Calculated properties

formula  space group  functional  bulk modulus K [GPa]
hexagonal Al<sub>4</sub>GaMo  P6<sub>3</sub>22, #182  r2SCAN  131